Simulation summary

Task: estimate the optB88-vdW result for At2 H4 Li5 Rb1 (C222).
Answer: cell volume (24 atoms) 450.1 Å³

Q: What does PBEsol give for BaVS3 (Cmc21)?
A: The cell volume V (Z = 4) is 416.6 Å³ and the volume per atom is 20.83 Å³.

Task: estimate the PET-OMat-S (machine-learned potential) result for As2 Ca1 Cu2 Sr1 (P-3m1).
Answer: unit-cell volume 128.4 Å³ and number of formula units Z 1

Q: What does r2SCAN+rVV10 give for Cs2 Se1 Te2 V1 (C2/m)?
A: The unit cell volume is 995.3 Å³ and the number of atoms in the cell is 24.

Task: estimate the r2SCAN+U result for Mn3Ru2O10 (P42/mnm).
Answer: unit cell volume 298.8 Å³ and number of formula units Z 2

Task: estimate the PET-MAD-S 1.6 (machine-learned potential) result for SrCaCd2 (Fm-3m).
Answer: unit cell volume 484.2 Å³ and number of formula units Z 4

Q: What does HSE06 give for O5 Sn2 W1 (C2/m)?
A: The conventional cell volume (Z = 4) is 557.8 Å³ and the volume per atom is 17.43 Å³.

Task: estimate the r2SCAN result for Ga2 N4 Ti1 Zn1 (Pc).
Answer: conventional cell volume (16 atoms) 186.9 Å³

Task: estimate the PBEsol result for Co2 Ir1 Ru1 Si4 (Pmmm).
Answer: cell volume V (8 atoms) 94.04 Å³

Task: estimate the BLYP result for AgTaO3 (R-3c).
Answer: volume of the unit cell (hexagonal axes) 386.8 Å³ and number of formula units Z 6

Task: estimate the PET-OMat-S (machine-learned potential) result for MgCd3SeTe3 (P3m1).
Answer: cell volume V 273.9 Å³, number of atoms in the cell 8 and volume per atom 34.24 Å³

Q: What does revTPSS give for LiBiO3 (R-3c)?
A: The cell volume (hexagonal axes) is 364.8 Å³ and the number of atoms in the cell is 30.

Task: estimate the r2SCAN result for In2Ga2N3As (R3m).
Answer: unit cell volume (hexagonal axes) 393.1 Å³, number of atoms in the cell 24 and volume per atom 16.38 Å³

Q: What does PBEsol give for Al2 As1 P1 (P3m1)?
A: The unit cell volume is 86.62 Å³, the number of atoms in the cell is 4 and the volume per atom is 21.65 Å³.

Task: estimate the SG4 result for Ag4 Ga3 In1 Sb4 (Pm).
Answer: cell volume V 253.1 Å³ and number of formula units Z 1

Q: What does LDA give for rock-salt lanthanum arsenide?
A: The volume of the conventional unit cell is 223.4 Å³, the number of atoms in the cell is 8 and the volume per atom is 27.92 Å³.